{"formula": "Ge–As–Te glass (27 at.% Ge, 18 at.% As and 55 at.% Te)", "xc": "r²SCAN with HSE06's shift", "remark": "a learned potential made the glass", "real part of the refractive index at 1550 nm": 4.289}
{"formula": "Ge–As–Se glass (16 at.% Ge, 11 at.% As and 73 at.% Se)", "xc": "r²SCAN with HSE06's shift", "remark": "a learned potential made the glass", "real part of the refractive index at 1550 nm": 2.596}
{"formula": "Ge–Sb–Te glass (40 at.% Ge, 14 at.% Sb and 46 at.% Te)", "xc": "r²SCAN with HSE06's shift", "remark": "a learned potential made the glass", "real part of the refractive index at 1550 nm": 5.051}
{"formula": "Ge–As–Te–Se glass (22 at.% Ge, 32 at.% As, 16 at.% Te and 30 at.% Se)", "xc": "r²SCAN with HSE06's shift", "remark": "a learned potential made the glass", "real part of the refractive index at 1550 nm": 3.205}